Calculated properties

Formula, Space group, Method, Result
TaVO4F2, P21, r2SCAN, unit cell volume (Z = 2) 221.6 Å³
Sn2YTe4, "Cmcm, orthorhombic", r2SCAN+rVV10, unit cell volume (Z = 4) 894.6 Å³
RaCl2·2H2O, "P21/c, monoclinic", r2SCAN, unit cell volume 553.0 Å³; number of atoms in the cell 36
AgBiS, Pnma, PBE, unit cell volume (12 atoms) 351.3 Å³; volume per atom 29.27 Å³
Al9TaSc2, "P4/mmm, tetragonal", r2SCAN, unit cell volume 198.7 Å³; number of atoms in the cell 12
Al6ZnOs4Ge, "P2, monoclinic", r2SCAN, unit cell volume (Z = 1) 166.1 Å³
ZrHf2GeO8, "I-4, tetragonal", r2SCAN, unit cell volume 260.8 Å³; number of atoms in the cell 24
NbPd3Au5, Imm2, MACE-MPA-0 (machine-learned potential), unit cell volume 306.0 Å³; number of atoms in the cell 18; volume per atom 17.00 Å³
InGaSb4, Pm, r2SCAN+rVV10, unit cell volume 2242 Å³; number of formula units Z 12; volume per atom 31.14 Å³
SrGa2Se4, I422, r2SCAN+rVV10, unit cell volume (Z = 2) 369.7 Å³; volume per atom 26.41 Å³
ZnK2Te2, "Ibam, orthorhombic", r2SCAN+rVV10, unit cell volume 694.4 Å³; number of formula units Z 4
Cu7Ni5, "Cmmm, orthorhombic", PBEsol, unit cell volume 260.6 Å³; number of atoms in the cell 24